First-principles data

Within PBEsol, Ca2HgAl2 in I4/mmm is found to have a total spin moment of 0.00 μB/formula unit.
MnIrAl<sub>2</sub> in P4/mmm was studied in PBEsol, where its net moment equals 1.56 μB/formula unit.
Co<sub>2</sub>NiAl in Pmmm was studied in PBE (remark: another spin order may be lower), where its magnetic moment equals 2.63 μB per formula unit.
Fe<sub>4</sub>CoIn<sub>2</sub> in R-3m was studied in PBEsol, where its net moment per formula unit equals 10.06 μB.
Within HSE06, YAgS<sub>2</sub> in I4<sub>1</sub>/amd is found to have a total magnetization per formula unit of 0.00 Bohr magnetons.
Na<sub>3</sub>ScF<sub>6</sub> in Fm-3m was studied in r2SCAN, where its total spin moment equals 0.00 μB/formula unit.
BAs in R3m was studied in r2SCAN, where its net moment equals 0.00 μB/formula unit.
Within PBE+D3(BJ), VNBr in P-3m1 is found to have a total magnetization per formula unit of 0.35 Bohr magnetons.
Within r2SCAN, MgAl<sub>3</sub> in P3m1 is found to have a magnetic moment of 0.00 μB/formula unit.
Within r2SCAN, HfTa<sub>7</sub>O<sub>20</sub> in P1 (remark: the magnetic order is undecided) is found to have a net magnetic moment of 1.00 μB per formula unit.
Within r2SCAN, Al<sub>2</sub>WN<sub>4</sub> in R-3 is found to have a magnetic moment per formula unit of 0.00 μB.
Re<sub>2</sub>S<sub>3</sub>Te in P3m1 was studied in vdW-DF-C09, where its total spin moment equals 0.00 μB per formula unit.
Co2Cu in P-3m1 was studied in r2SCAN, where its total magnetization per formula unit equals 3.56 Bohr magnetons.
Sr2MgO2Cl2 in I4/mmm was studied in HSE06, where its magnetic moment equals 0.00 μB per formula unit.
Within r2SCAN, MnPt in Pmma is found to have a net moment per formula unit of 0.00 μB.
Ba<sub>2</sub>H<sub>3</sub>Br in P-3m1 was studied in r2SCAN, where its total magnetic moment per formula unit equals 0.00 μB.
Within HSE06, calcite-type GaBO<sub>3</sub> is found to have a net moment of 0.00 μB/formula unit.
LiSrPo<sub>3</sub> in C222<sub>1</sub> was studied in r2SCAN+rVV10, where its total magnetic moment equals 0.00 μB per formula unit.
BiCrO<sub>4</sub>F in P2<sub>1</sub>/c was studied in r2SCAN+U, where its total spin moment per formula unit equals 0.00 μB.
Y<sub>2</sub>FeC in Immm was studied in SOGGA (remark: other calculations of this phase find no net moment), where its total spin moment per formula unit equals 0.81 μB.
CsHSe in P4/nmm was studied in r2SCAN, where its magnetic moment equals 0.00 μB/formula unit.
Bi<sub>3</sub>FeO<sub>6</sub> in Cmc2<sub>1</sub> was studied in r2SCAN+U, where its net moment per formula unit equals 0.00 μB.
Within r2SCAN+rVV10, CsRb<sub>3</sub>HgAs<sub>2</sub> in P-3m1 is found to have a magnetic moment of 0.00 μB/formula unit.
Within r2SCAN+rVV10, Ag<sub>5</sub>(PO<sub>4</sub>)Te in P4/nmm is found to have a total spin moment of 0.00 μB per formula unit.
Na5(BrO3)4F·2H2O in I4 was studied in r2SCAN+rVV10, where its magnetic moment equals 0.00 μB/formula unit.
BaUO2Br6 in P1 was studied in r2SCAN, where its net magnetic moment equals 0.00 μB/formula unit.
Within r2SCAN+U+rVV10, Ag<sub>3</sub>MoI<sub>2</sub>Cl<sub>6</sub> in C2/m is found to have a magnetic moment per formula unit of 1.00 μB.
Within r2SCAN+rVV10, Li<sub>3</sub>Nd<sub>3</sub>Sb<sub>4</sub> in I-43d (remark: 4f moments left out) is found to have a net moment of 0.00 μB/formula unit.
Within HSE06, EuMoO4 in I41/a is found to have a net moment of 7.00 μB/formula unit.
Fe<sub>4</sub>CoRh in F-43m was studied in HSE06 (remark: another spin order may be lower), where its total magnetization per formula unit equals 14.65 Bohr magnetons.
Mn<sub>3</sub>B in Cmcm was studied in r2SCAN, where its total magnetic moment per formula unit equals 0.00 μB.
spinel LiTi2O4 in Fd-3m was studied in r2SCAN, where its magnetic moment equals 0.58 μB/formula unit.